DFT-r2SCAN predicts that PdPtCuSb in F-43m has a states at Fermi level with spin-orbit coupling of 0.43 per eV per atom. PBEsol+DMFT predicts that Pd3Se4 in C2/m, #12 (-1.5% uniaxial strain along [100]) has a largest lasting moment of a d shell in the paramagnet of 0.056 μB, a largest instantaneous moment of a d shell of 0.931 μB and a mass enhancement of the quasiparticles of 1.059.